First-principles data

PBE run on triclinic GeSiSO3 (P1, triclinic) finished: unit cell volume (Z = 1) = 106.4 Å³
LDA run on monoclinic Sn2Si2SO7 (Cm, monoclinic) finished: cell volume (Z = 2) = 296.3 Å³
r2SCAN run on LaYO3 (Ibca) finished: unit cell volume (Z = 16) = 1331 Å³
PBEsol run on In5BN5P (Cm) finished: volume of the unit cell (24 atoms) = 362.5 Å³